Calculated properties

Compound	Space group	Case	Method	Remark	Maximum zone-center phonon frequency (no LO-TO splitting) [cm^-1]
Ag1 F6 Sb1	Fm-3m, No. 225	-	r²SCAN	has imaginary modes; without LO-TO splitting	626
Mg4MnSe4Te	I-4	-	GGA-PBEsol	without LO-TO splitting	282
Au1 Bi1 Ca2	Fm-3m, No. 225	-	GGA-PBEsol	without LO-TO splitting	174
Ru3 Ti4 W1	P4/mmm, No. 123	-	GGA-PBEsol	without LO-TO splitting	364
Al1 As1 In3 N2 P1	P1, No. 1	-3% uniaxial strain along [001], other dimensions held	r²SCAN	without LO-TO splitting	689
Al4 Ga3 Sb7	I-4m2, No. 119	-	PET-MAD-S 1.6+D3(BJ) (machine-learned potential)	without LO-TO splitting	337
Al3 Ni2	Immm, No. 71	-1% biaxial strain in the (100) plane	GGA-PBEsol	without LO-TO splitting	382
Sc4PdAg	Cmmm	-	MACE-MPA-0 (machine-learned potential)	without LO-TO splitting	175
Al5 Co4 Pd1	P4/mmm, No. 123	-	PET-OMat-S (machine-learned potential)	without LO-TO splitting	389
Hf1 S1	I4$_1$md, No. 109	-	r²SCAN	without LO-TO splitting	361
YCo2BSi	I4mm	-	GGA-PBEsol	without LO-TO splitting	496
Hf1 Mg2 O6 Sn1	R3, No. 146	-	r²SCAN	without LO-TO splitting	735